{"formula": "tetragonal AgBiCr2O8", "sg": "I-4", "xc": "r2SCAN with HSE06 band edges", "remark": "By its imaginary polar vibration the perfect crystal would distort at 0 K, and these numbers are for the undistorted form", "EC − EF at the n-type dopability limit [eV]": 0.69}